r2SCAN run on Ir1 Sn8 Zn3 (space group Pm-3m, cubic) finished: volume of the conventional unit cell = 287.2 Å³, number of atoms in the cell = 12
PBEsol run on K1 Li1 Te2 (space group P6₃/mmc, hexagonal) finished: volume of the conventional unit cell = 270.1 Å³, number of formula units Z = 2, volume per atom = 33.76 Å³
r²SCAN+rVV10 run on hexagonal vanadium diboride finished: volume of the conventional unit cell (Z = 1) = 23.17 Å³
r2SCAN run on Cd4ZnSe2S3 (space group P1) finished: volume of the conventional unit cell = 254.1 Å³, number of atoms in the cell = 10
PBE run on LaTaO4 (space group R-3m) finished: volume of the conventional unit cell (hexagonal axes) = 226.3 Å³, number of formula units Z = 3
optPBE-vdW run on Cu1 Hf2 Sn1 (space group P4/mmm, tetragonal) finished: volume of the conventional unit cell = 78.06 Å³, number of atoms in the cell = 4
PET-OMAD-S+D3(BJ) (machine-learned potential) run on Nb1 Rb3 Se3 Te1 (space group Cc, monoclinic) finished: volume of the conventional unit cell = 1078 Å³, number of atoms in the cell = 32
r2SCAN run on BaWTeO5F2 (space group P21/c) finished: volume of the conventional unit cell (Z = 4) = 610.8 Å³